First-principles data

Mg5B2 (space group R-3m) was studied in r2SCAN meta-GGA, where its unit cell volume (hexagonal axes) equals 364.6 Å³, its number of atoms in the cell equals 21 and its volume per atom equals 17.36 Å³. Within AM05, ordered Mg0.5Cd0.5 (space group P4/mmm) is found to have a unit cell volume of 41.55 Å³ and a number of atoms in the cell of 2. Na2CdPb (space group F-43m) was studied in LAK, where its unit cell volume (Z = 4) equals 428.9 Å³ and its volume per atom equals 26.80 Å³. Within DFT (PBEsol), Cd2STe (space group P3m1) is found to have a unit cell volume of 117.2 Å³, a number of formula units Z of 1 and a volume per atom of 29.30 Å³. In4Al2PSb5 (space group P3m1) was studied in HSE06 hybrid DFT, where its unit cell volume equals 377.2 Å³ and its number of formula units Z equals 1. Within DFT (PBEsol), Ba4PbBr10 (space group I4/m) is found to have a unit cell volume (30 atoms) of 1077 Å³. CoAgBi4 (space group P21/c) was studied in SevenNet-l3i5 (machine-learned potential), where its unit cell volume (Z = 2) equals 310.2 Å³ and its volume per atom equals 25.85 Å³. Within DFT (PBE), NaAlGe (space group P4/nmm) is found to have a unit cell volume of 130.9 Å³ and a number of atoms in the cell of 6. Within r2SCAN meta-GGA, TlGaCl4 (space group I41/a) is found to have a unit cell volume of 714.5 Å³ and a number of atoms in the cell of 24. Within PET-OMAD-S (machine-learned potential), Co4Al5Si3 (space group P-43m) is found to have a unit cell volume of 165.0 Å³ and a number of formula units Z of 1. MoSi2-type Ti2Pd was studied in PET-OMAD-S (machine-learned potential), where its unit cell volume (Z = 2) equals 93.20 Å³. Within DFT (PBEsol), ordered Sn0.5Si0.5Se2 (space group P21/c) is found to have a unit cell volume (12 atoms) of 277.3 Å³ and a volume per atom of 23.10 Å³. Within r2SCAN meta-GGA, Ag2CdSiSTe3 (space group Cm) is found to have a unit cell volume of 462.8 Å³ and a number of formula units Z of 2. Within r2SCAN meta-GGA, Rb2LiYF6 (space group Fm-3m) is found to have a unit cell volume of 621.6 Å³ and a number of formula units Z of 4. Within PBE0, Na4Br3I (space group Pm-3m) is found to have a unit cell volume of 230.6 Å³ and a number of formula units Z of 1. Within r2SCAN meta-GGA, YLuCo4Ge4 (space group Cmmm) is found to have a unit cell volume (Z = 2) of 305.4 Å³ and a volume per atom of 15.27 Å³. Within DFT-LDA, HfPSe (space group Immm) is found to have a unit cell volume (12 atoms) of 214.5 Å³. Within DFT (PBEsol), ordered Hf0.5Zr0.5MoO4 (space group Pmmm) is found to have a unit cell volume (12 atoms) of 123.2 Å³ and a volume per atom of 10.27 Å³. Cu2HfO3 (space group C2/c) was studied in r2SCAN meta-GGA, where its unit cell volume (Z = 8) equals 622.1 Å³. Within r2SCAN meta-GGA, Co2Al2Si (space group P-4c2) is found to have a unit cell volume (20 atoms) of 247.0 Å³ and a volume per atom of 12.35 Å³. Within r2SCAN meta-GGA, CsFeF4 (space group P-62m) is found to have a unit cell volume (18 atoms) of 315.5 Å³. Ba2Nb2O7 (space group Cmcm) was studied in r²SCANh, where its unit cell volume equals 641.5 Å³ and its number of atoms in the cell equals 44. BiIrS3 (space group R-3) was studied in r²SCAN+rVV10, where its unit cell volume (hexagonal axes, Z = 6) equals 655.5 Å³. Within PET-OMat-S (machine-learned potential), AlInN2 (space group Cm) is found to have a unit cell volume of 313.4 Å³, a number of formula units Z of 6 and a volume per atom of 13.06 Å³.